Calculations on Mn<sub>2</sub>AlO<sub>6</sub>P in C2, No. 5 with r2SCAN+U yield a cell volume V of 476.0 Å³ and a number of formula units Z of 4.
Calculations on Sn<sub>2</sub>Pt<sub>3</sub>NiLa<sub>4</sub> in Cm, No. 8 with DFT (r2SCAN) yield a unit cell volume (20 atoms) of 493.6 Å³.
Calculations on Zn6Te5Se in I222 with DFT (PBEsol) yield a unit cell volume of 579.3 Å³, a number of atoms in the cell of 24 and a volume per atom of 24.14 Å³.
Calculations on Sr2IrPtGa4 in Amm2 with DFT (PBEsol) yield a cell volume V of 337.7 Å³ and a number of formula units Z of 2.
Calculations on PbMgSeS in I4<sub>1</sub>md, No. 109 with hybrid DFT (HSE06) yield a cell volume (Z = 4) of 383.2 Å³.
Calculations on ZnCd<sub>2</sub>Se<sub>3</sub> in I-4m2, No. 119 with RPBE yield a unit cell volume (12 atoms) of 343.3 Å³ and a volume per atom of 28.60 Å³.
With hybrid DFT (HSE06), we obtain for AgCNS in Pnnm, No. 58 a unit-cell volume of 353.1 Å³ and a number of atoms in the cell of 16.
Calculations on MnZnNa<sub>2</sub>Cl<sub>6</sub> in R3, No. 146 with PET-OMat-S (machine-learned potential) yield a cell volume V (hexagonal axes, 30 atoms) of 685.5 Å³.
Calculations on TaHfTeI<sub>7</sub> in P-1, No. 2 with r2SCAN+D4 yield a unit cell volume of 790.8 Å³, a number of atoms in the cell of 20 and a volume per atom of 39.54 Å³.
Calculations on GaPd<sub>2</sub>La in P6<sub>3</sub>/mmc, No. 194 with r2SCAN+D3(BJ)-ATM yield a volume of the unit cell of 162.7 Å³, a number of atoms in the cell of 8 and a volume per atom of 20.33 Å³.
With DFT (r2SCAN), we obtain for IrNi<sub>31</sub>Mo<sub>16</sub> in Fmm2, No. 42 a cell volume V (192 atoms) of 2327 Å³.
Calculations on MgAs<sub>2</sub> in Cmce, No. 64 with SevenNet-l3i5 (machine-learned potential) yield a cell volume (Z = 12) of 801.4 Å³ and a volume per atom of 22.26 Å³.
Calculations on GaHgSe<sub>2</sub> in I4/mcm, No. 140 with GAM yield a unit-cell volume of 470.0 Å³, a number of atoms in the cell of 16 and a volume per atom of 29.38 Å³.
With EAM (force field), we obtain for Pt3Au2Cu in C2/m a cell volume V of 178.9 Å³ and a number of atoms in the cell of 12.
Calculations on Pd<sub>3</sub>Mg<sub>3</sub>Ho<sub>3</sub>H in Amm2, No. 38 with DFT (r2SCAN) yield a volume of the unit cell (Z = 2) of 383.4 Å³.
Calculations on C15 Cr<sub>2</sub>Zr with MACE-MPA-0 (machine-learned potential) yield a unit cell volume of 368.6 Å³ and a number of formula units Z of 8.